According to PET-OMat-S (machine-learned potential), NbPt3 in P63/mmc has a volume of the conventional unit cell of 127.6 Å³, a number of formula units Z of 2 and a volume per atom of 15.95 Å³.

At the WC level, As1 Au1 Bi1 in No. 198 shows a cell volume V (Z = 4) of 289.8 Å³ and a volume per atom of 24.15 Å³.

According to SevenNet-l3i5 (machine-learned potential), Ag1 Ni2 Sn1 in No. 40 has a cell volume of 240.8 Å³, a number of formula units Z of 4 and a volume per atom of 15.05 Å³.

At the r²SCAN+rVV10 level, In1 Mg1 Pd1 Sb3 in No. 44 shows a cell volume (24 atoms) of 685.0 Å³ and a volume per atom of 28.54 Å³.

At the HSE06+D3 level, PdBr₂ (palladium dibromide) in No. 58 shows a volume of the conventional unit cell (Z = 2) of 155.7 Å³ and a volume per atom of 25.95 Å³.

At the r²SCAN+rVV10 level, Al2 Ti1 Zn1 in No. 123 shows a unit-cell volume (4 atoms) of 59.76 Å³.

According to DFT-PBEsol, Fe6 Mn1 Pt1 in No. 25 has a unit-cell volume (Z = 1) of 93.71 Å³.

According to DFT-PBEsol, Al1 As3 Ga3 Sb1 in No. 160 has a volume of the unit cell (hexagonal axes) of 580.1 Å³ and a number of atoms in the cell of 24.

According to EAM (force field), Fe1 Ni2 W1 in No. 123 has a unit cell volume (4 atoms) of 47.69 Å³.

According to DFT-r2SCAN, LaInWO6 in P312 has a cell volume (Z = 1) of 129.0 Å³.

According to r²SCAN+rVV10, Hf2 O9 Rb1 Y3 in No. 11 has a cell volume V (60 atoms) of 840.6 Å³.

According to DFT-PBEsol, MgCd2S3 in P3m1 has a unit cell volume of 144.2 Å³ and a number of formula units Z of 1.

According to DFT-r2SCAN, S3 Sc3 Se3 Y1 in No. 146 has a volume of the unit cell (hexagonal axes, Z = 3) of 712.5 Å³.

At the PBE+U level, Cu₂O (dicopper oxide) in No. 224 shows a unit cell volume of 84.05 Å³, a number of formula units Z of 2 and a volume per atom of 14.01 Å³.

At the DFT-r2SCAN level, La₂O₂(CO₃) (lanthanum dioxycarbonate) in No. 40 shows a unit cell volume of 461.1 Å³, a number of formula units Z of 4 and a volume per atom of 14.41 Å³.

According to DFT-PBE, B1 Hf4 Mo2 N1 in No. 164 has a unit-cell volume of 128.4 Å³ and a number of atoms in the cell of 8.

At the r²SCAN+D3(BJ) level, C₁₀H₁₈Br₂N₄Te₂Sn in No. 2 shows a conventional cell volume of 443.9 Å³ and a number of formula units Z of 1.

At the PET-OMAD-S (machine-learned potential) level, anatase TiO2 in I41/amd shows a cell volume of 135.5 Å³ and a number of atoms in the cell of 12.

According to DFT-PBEsol, Ge1 O8 Si1 Sn2 in No. 10 has a unit cell volume of 124.5 Å³ and a number of formula units Z of 1.

According to r²SCAN+rVV10, B1 H2 P1 in No. 156 has a unit cell volume (Z = 1) of 43.08 Å³.

At the PET-MAD-S 1.6+D3(BJ) (machine-learned potential) level, F8 Mg1 Sb2 in No. 12 shows a cell volume of 306.5 Å³ and a number of atoms in the cell of 22.

According to DFT-HSE06, MgSnN₂ (magnesium tin nitride) in No. 8 has a cell volume V (16 atoms) of 222.2 Å³.

According to DFT-PBEsol, Co7 Cu1 Ta4 in No. 12 has a cell volume (24 atoms) of 297.4 Å³.

According to DFT-PBE, N2 Ru1 Zr1 in No. 123 has a cell volume V of 44.43 Å³, a number of formula units Z of 1 and a volume per atom of 11.11 Å³.